CaZrO3(001) (orthorhombic perovskite type)–Ru(0001) interface; r2SCAN+rVV10 with HSE06 band edges; n-type SBH 1.90 eV
interface between Ta5B6 and In2AsP(001); r2SCAN with HSE06 band edges (remark: this method failed its lab check); n-type SBH 0.04 eV; p-type SBH 0.71 eV